First-principles data

[r2SCAN+U] AmCu2Ba2TlO7 (Pmm2, orthorhombic): O-2p N(EF) per eV per O atom = 0.030
[DFT-r2SCAN] RhInSr2O6 (Fm-3m, cubic): Sr-4d N(EF) per eV per Sr atom = 0.071, In-5s N(EF) per eV per In atom = 0.002, In-5p N(EF) per eV per In atom = 0.040, Rh-4d N(EF) per eV per Rh atom = 2.10, O-2p N(EF) per eV per O atom = 0.28
[DFT-r2SCAN] In3Pd2RuMg3 (P-62m, hexagonal): Ru-4d N(EF) per eV per Ru atom = 0.57, Pd-4d N(EF) per eV per Pd atom = 0.14, In-5s N(EF) per eV per In atom = 0.066, In-5p N(EF) per eV per In atom = 0.45
[DFT-r2SCAN] ZnPdLa (Pnma, orthorhombic): La-5d N(EF) per eV per La atom = 1.22, La-4f N(EF) per eV per La atom = 0.14, Pd-4d N(EF) per eV per Pd atom = 0.14, Zn-3d N(EF) per eV per Zn atom = 0.008
[DFT-r2SCAN] AuRuSc2C (P4/mmm, tetragonal): Sc-3d N(EF) per eV per Sc atom = 0.56, Ru-4d N(EF) per eV per Ru atom = 0.81, Au-5d N(EF) per eV per Au atom = 0.22, C-2p N(EF) per eV per C atom = 0.23
[DFT-r2SCAN] IrRhLaSb2 (P4/nmm, tetragonal): La-5d N(EF) per eV per La atom = 0.72, La-4f N(EF) per eV per La atom = 0.12, Rh-4d N(EF) per eV per Rh atom = 0.82, Ir-5d N(EF) per eV per Ir atom = 0.36, Sb-5s N(EF) per eV per Sb atom = 0.044, Sb-5p N(EF) per eV per Sb atom = 0.32
[DFT-r2SCAN] RuTi2 (I4/mmm, tetragonal): Ti-3d N(EF) per eV per Ti atom = 0.97, Ru-4d N(EF) per eV per Ru atom = 0.33
[DFT-r2SCAN] ZnAuY3 (Cmcm, orthorhombic): Y-4d N(EF) per eV per Y atom = 0.78, Au-5d N(EF) per eV per Au atom = 0.087, Zn-3d N(EF) per eV per Zn atom = 0.010
[DFT-r2SCAN] Rh4Ca3Ge4 (Immm, orthorhombic): Ca-3d N(EF) per eV per Ca atom = 0.23, Rh-4d N(EF) per eV per Rh atom = 0.40, Ge-4s N(EF) per eV per Ge atom = 0.030, Ge-4p N(EF) per eV per Ge atom = 0.43
[DFT-r2SCAN] SnRh2Y (I4/mmm, tetragonal): Y-4d N(EF) per eV per Y atom = 0.27, Rh-4d N(EF) per eV per Rh atom = 0.34, Sn-5s N(EF) per eV per Sn atom = 0.018, Sn-5p N(EF) per eV per Sn atom = 0.30
[DFT-r2SCAN] BiAu2Ag2 (C2/m, monoclinic): Ag-4d N(EF) per eV per Ag atom = 0.040, Au-5d N(EF) per eV per Au atom = 0.067, Bi-6s N(EF) per eV per Bi atom = 0.027, Bi-6p N(EF) per eV per Bi atom = 0.46
[DFT-r2SCAN] Au3Cu2Ge (P4/mmm, tetragonal): Cu-3d N(EF) per eV per Cu atom = 0.097, Au-5d N(EF) per eV per Au atom = 0.084, Ge-4s N(EF) per eV per Ge atom = 0.058, Ge-4p N(EF) per eV per Ge atom = 0.37
[DFT-r2SCAN] Ni2SmP2 (I4/mmm, tetragonal): Sm-5d N(EF) per eV per Sm atom = 0.31, Ni-3d N(EF) per eV per Ni atom = 0.40, P-3p N(EF) per eV per P atom = 0.20
[r2SCAN+U] MnCoYBaO5 (Cm, monoclinic): Ba-5d N(EF) per eV per Ba atom = 0.003, Y-4d N(EF) per eV per Y atom = 0.009, Co-3d N(EF) per eV per Co atom = 0.12, Mn-3d N(EF) per eV per Mn atom = 0.37, O-2p N(EF) per eV per O atom = 0.078
[DFT-r2SCAN] AlZn2Ag2 (C2/c, monoclinic): Ag-4d N(EF) per eV per Ag atom = 0.041, Zn-3d N(EF) per eV per Zn atom = 0.006, Al-3p N(EF) per eV per Al atom = 0.37
[DFT-r2SCAN] HfRhIr (P63/mmc): Hf-5d N(EF) per eV per Hf atom = 0.33, Rh-4d N(EF) per eV per Rh atom = 0.50, Ir-5d N(EF) per eV per Ir atom = 0.57
[DFT-r2SCAN] WRh3Zn2 (P4/mmm): W-5d N(EF) per eV per W atom = 0.80, Rh-4d N(EF) per eV per Rh atom = 0.61, Zn-3d N(EF) per eV per Zn atom = 0.021
[DFT-r2SCAN] SnIn2Zn (P4/mmm, tetragonal): Zn-3d N(EF) per eV per Zn atom = 0.007, In-5s N(EF) per eV per In atom = 0.14, In-5p N(EF) per eV per In atom = 0.26, Sn-5s N(EF) per eV per Sn atom = 0.079, Sn-5p N(EF) per eV per Sn atom = 0.49
[DFT-r2SCAN] NiZrSc4 (P4/mmm, tetragonal): Sc-3d N(EF) per eV per Sc atom = 1.00, Zr-4d N(EF) per eV per Zr atom = 1.08, Ni-3d N(EF) per eV per Ni atom = 0.57
[DFT-r2SCAN] MnPdAs2 (Pmn21): Mn-3d N(EF) per eV per Mn atom = 0.38, Pd-4d N(EF) per eV per Pd atom = 0.34, As-4s N(EF) per eV per As atom = 0.049, As-4p N(EF) per eV per As atom = 0.43
[DFT-r2SCAN] NiZr6P2 (P-62m, hexagonal): Zr-4d N(EF) per eV per Zr atom = 0.84, Ni-3d N(EF) per eV per Ni atom = 0.43, P-3p N(EF) per eV per P atom = 0.098
[DFT-r2SCAN] PtCo2 (Cmcm, orthorhombic): Co-3d N(EF) per eV per Co atom = 0.52, Pt-5d N(EF) per eV per Pt atom = 0.27
[DFT-r2SCAN] Sc6CuS5 (C2/m, monoclinic): Cu-3d N(EF) per eV per Cu atom = 0.062, Sc-3d N(EF) per eV per Sc atom = 0.55, S-3p N(EF) per eV per S atom = 0.055
[r2SCAN+rVV10] PaCeK2Se4 (P2/m, monoclinic): Ce-5d N(EF) per eV per Ce atom = 0.32, Ce-4f N(EF) per eV per Ce atom = 0.51, Pa-6d N(EF) per eV per Pa atom = 0.71, Pa-5f N(EF) per eV per Pa atom = 1.06, Se-4p N(EF) per eV per Se atom = 0.035
[DFT-r2SCAN] Ta3VCr8 (P3m1): Ta-5d N(EF) per eV per Ta atom = 0.48, V-3d N(EF) per eV per V atom = 1.14, Cr-3d N(EF) per eV per Cr atom = 0.84
[DFT-r2SCAN] In5Zn2Mg12 (C2/m, monoclinic): Zn-3d N(EF) per eV per Zn atom = 0.007, In-5s N(EF) per eV per In atom = 0.11, In-5p N(EF) per eV per In atom = 0.49
[DFT-r2SCAN] Zn3Pt2Ge2 (P6_3/mmc, hexagonal): Pt-5d N(EF) per eV per Pt atom = 0.15, Zn-3d N(EF) per eV per Zn atom = 0.008, Ge-4s N(EF) per eV per Ge atom = 0.045, Ge-4p N(EF) per eV per Ge atom = 0.32
[DFT-r2SCAN] V14MoAl (Cmmm): V-3d N(EF) per eV per V atom = 0.95, Mo-4d N(EF) per eV per Mo atom = 0.39, Al-3p N(EF) per eV per Al atom = 0.26
[DFT-r2SCAN] Al3Ni2Y (P6/mmm, hexagonal): Y-4d N(EF) per eV per Y atom = 0.57, Ni-3d N(EF) per eV per Ni atom = 0.30, Al-3p N(EF) per eV per Al atom = 0.21
[DFT-r2SCAN] RhHf3N (Cmcm, orthorhombic): Hf-5d N(EF) per eV per Hf atom = 0.45, Rh-4d N(EF) per eV per Rh atom = 0.50, N-2p N(EF) per eV per N atom = 0.043
[DFT-r2SCAN] NbNi2Zn (Fm-3m): Nb-4d N(EF) per eV per Nb atom = 1.49, Ni-3d N(EF) per eV per Ni atom = 0.97, Zn-3d N(EF) per eV per Zn atom = 0.015
[DFT-r2SCAN] Al2Ru2Sc (P4/mbm, tetragonal): Sc-3d N(EF) per eV per Sc atom = 0.24, Ru-4d N(EF) per eV per Ru atom = 0.59, Al-3p N(EF) per eV per Al atom = 0.15